Within BEEF-vdW, HfNbPtS6 (P3m1) (on the lattice of HfTiPtS6) is found to have a calculated band-gap energy of 0.00 eV.
orthorhombic Li2CdSnTe2Se2 (Fmm2, orthorhombic) was studied in TASK, where its calculated band-gap energy equals 1.56 eV.
YNiO3 (P63cm) was studied in HSE, where its calculated band-gap energy equals 0.44 eV.
cubic PbS2 (Pa-3, cubic) was studied in HSE, where its calculated band-gap energy equals 1.42 eV.